Zn4Al3 (P63/m) by SevenNet-l3i5 (machine-learned potential) (remark: without LO-TO splitting) -> highest optical phonon frequency at Γ 288 cm-1
Rb3Co2F7 (I4/mmm) by r2SCAN+U -> magnetic moment 0.00 μB per atom
C15 TaV2 (Fd-3m), Na at the Ta position, 1/8 substitution by HSE06 hybrid DFT (remark: doubtful) -> average DOS within approximately ±0.4 eV of the Fermi level 0.660 states/eV per atom
K2Mg(SO4)2·6H2O (P21/c) by r2SCAN meta-GGA -> bulk/shear modulus ratio 2.33, longitudinal elastic wave velocity (v_l) 4.54 km s⁻¹, S-wave velocity V_S 2.37 km s⁻¹, mean acoustic wave velocity 2.65 km s⁻¹, Debye temperature 361 K, minimum lattice thermal conductivity 1.1 W/m·K
C14 Laves phase CsNa2 (P63/mmc) by r2SCAN meta-GGA -> shear modulus μ 2.3 GPa, modulus of elasticity 5.8 GPa, Poisson ratio 0.28, calculated density 1.69 g/cc, bulk modulus (K) 4.4 GPa, A_U 0.00
LiSrBi (Pnma) by r2SCAN+rVV10 -> 1D u_rms(Li) at 298 K 0.147 angstrom, 1D u_rms(Sr) at 298 K 0.111 angstrom, 1D u_rms(Bi) at 298 K 0.100 angstrom
Cd2GeSiP4 (I-4) by r2SCAN meta-GGA -> bulk/shear modulus ratio 1.93, longitudinal elastic wave velocity (v_l) 5.56 km s⁻¹, S-wave velocity V_S 3.08 km s⁻¹, mean acoustic wave velocity 3.43 km s⁻¹, Debye temperature 366 K, minimum lattice thermal conductivity 0.84 W/m·K
Cr3CoTe8 (C2/m) by HSE06 hybrid DFT -> average DOS within approximately ±0.4 eV of the Fermi level 0.379 states/eV per atom, electron spin polarization in an energy window around E_F 2.69 %, maximum atom-resolved spin moment 3.246 μB
Sr7V4Te12O41 (P-1) by r2SCAN meta-GGA -> energy above the ground-state hull 0.0 meV atom⁻¹, atomisation energy per atom 4.73 eV/atom, calculated density 4.88 g/cc, formation energy E_f calculated with spin–orbit coupling (SOC) -1.989 eV/atom
NbVMo2B4 (Amm2) by MACE-MPA-0 (machine-learned potential) -> volume 10.4 Å3/atom
BaMgAgGa (R3m), uniaxial strain ∥ [0001]: +3.6%, transverse dimensions constant by HSE06 hybrid DFT -> average DOS within approximately ±0.2 eV of the Fermi level 0.505 states/eV per atom, mean Fermi speed 4.446 10⁵ m/s
Cs2CaZnCl6 (Fm-3m) by r2SCAN+rVV10 -> compression modulus 36 GPa
In2Te3 (P3m1) by PET-MAD-S 1.6 (machine-learned potential) (remark: doubtful: it includes the strain energy of another functional's geometry) -> relative energy E_rel (reference: F-43m structure) 215.0 meV atom⁻¹
4H-SiC (P63mc), F on C's site next to N on C's site by HSE06 hybrid DFT (remark: F_C–N_C(+4) may not be converged) -> E_bind (E_F at the VBM, isolated defects minus complex) -1.18 eV
Zn5Se3Te2 (R3m) by HSEsol -> calculated minimum vertical band gap 1.253 eV
Ba3Pt3Zn (Cmcm) by r2SCAN meta-GGA -> n(Ba 5p) per atom summed over filled states 6.0, mean energy of the filled barium 5p states measured from the Fermi level -13.96 eV, n(Pt 5d) per atom summed over filled states 9.4, mean energy of the filled platinum 5d states measured from the Fermi level -2.94 eV, n(Zn 3d) per atom summed over filled states 10, mean energy of the filled zinc 3d states measured from the Fermi level -7.44 eV
Ba6Zn2Ga (Immm) by r2SCAN meta-GGA -> electron population outside the atomic regions per formula unit 0.36
CoPdS2 (P-6m2) by PBEsol+SOC -> average DOS within approximately ±0.2 eV of the Fermi level 0.709 states/eV per atom
BaYFeO4 (Pnma) by r2SCAN+U shifted to the HSE06 gap -> direct absorption edge (α = 1 μm⁻¹) 3.70 eV, calculated optical absorption onset relative to E_g 0.07 eV, direct absorption edge (α = 10 μm⁻¹) 4.03 eV, direct absorption coefficient at 589 nm 0.00 per μm, maximum theoretical PV efficiency for a 0.5-micrometer-thick absorber (direct absorption only) 0.5 %
RbCdYF6 (P312) by SevenNet-0 (machine-learned potential) -> E_f -3.14 eV/atom
Zr2CoZn (Amm2) by r2SCAN meta-GGA -> n(Zr 4d) per atom summed over filled states 3.3, mean energy of the filled zirconium 4d states measured from the Fermi level -1.78 eV, n(Co 3d) per atom summed over filled states 7.8, mean energy of the filled cobalt 3d states measured from the Fermi level -2.13 eV, n(Zn 3d) per atom summed over filled states 9.9, mean energy of the filled zinc 3d states measured from the Fermi level -7.39 eV
Ca2Ag3AlSn4 (P-4m2) by r2SCAN meta-GGA -> real permittivity ε′ at 633 nm 5.4, Im(ε) at 633 nm 18
Sc2GeO5 (C2/c), neutral Ge vacancy, Wyckoff site 8f, x = 0.17, y = 0.39, z = 0.54, Ge-rich chemical potential by r2SCAN meta-GGA -> Δμ_tot 0.0 μB
Ca3N2 (C2/m) by a fit to the RPA's screening (on r2SCAN's bands) -> range-separation parameter μ 1.25 Å⁻¹
Zn4SeSTe2 (I-4) by GGA-PBEsol -> electron effective mass 0.10 m₀
BaPtAl (P4/nmm) by r2SCAN+rVV10 -> ħω_p (intraband, unscreened) 4.43 eV, unscreened plasma energy (minimum over polarisation directions) 1.92 eV, energy of the lowest-lying plasmon 7.60 eV, localized surface plasmon resonance quality factor −ε_1/ε_2 at 633 nm 0.47, percentage of solar radiation absorbed by an opaque slab 39 %, visible light transmission (VLT) through a 10 nm film 34 %
hydrogenated amorphous silicon, with 10% H, holes trapped by the film itself by HSE06 hybrid DFT (remark: this method missed its lab check in oxides; a learned potential made the glass) -> σ[ε_vert(+1→0) − E_VBM] over sites 0.19 eV
AlAm2TaO6 (I4/m) by r2SCAN meta-GGA -> largest spin magnetic moment in an atom-centered sphere 6.24 μB
skutterudite Sn3Ir2S3 by r2SCAN meta-GGA -> electron effective mass 1.00 m₀
Nb7B6C3 (Cmmm) by r2SCAN meta-GGA -> thermal pressure coefficient along the a axis at 300 K 4.4 MPa/K, ∂P_b/∂T at constant strain at 300 K 5.0 MPa/K, compressive thermal stress along c per unit temperature rise in a fixed cell at 300 K 5.3 MPa/K
SrMgRhSn2 (P4/nmm) by r2SCAN meta-GGA -> optical reflectivity R at 450 nm 46 %, optical reflectivity R at 550 nm 54 %, optical reflectivity R at 633 nm 48 %, optical reflectivity R at 650 nm 48 %
ScGaO3 (P63cm) by r2SCAN+SOC -> magnitude of the valence-band spin splitting 0.00 meV, conduction band spin-splitting energy 0.00 meV